Cd₃Zn₂SeTe₄ (space group R3m, No. 160) by Stillinger-Weber (force field) → cell volume V (hexagonal axes) 910.9 Å³, number of formula units Z 3
Sc4IrIn3 (space group P4/mmm) by DFT (PBEsol) → unit cell volume 162.2 Å³, number of formula units Z 1